Computed values

Formula; Symmetry; Functional; Average volume per atom [Å³ per atom]
NbTiCN; R3m; PET-OMat-S (machine-learned potential); 10.6